PET-OMat-S (machine-learned potential) gives Ag2AuIn4 (C2/m) a cell volume (Z = 2) of 339.1 Å³.